Simulation summary

HSE06 fit to orders gives As2 Co1 O6 [P-31m] (transition: Néel) a mean-field Néel temperature by the fit to orders in HSE06 of 24 K, a Curie-Weiss temperature by the fit to orders in HSE06 of -26 K, a magnon bandwidth by the fit to orders in HSE06 of 4 meV and a magnon speed by the fit to orders in HSE06 of 2.9 km/s.